DFT results

With r²SCAN, we obtain for V4AlB5 [Amm2] an average distance d_avg from Al to the 2 nearest atoms of 2.349 angstrom.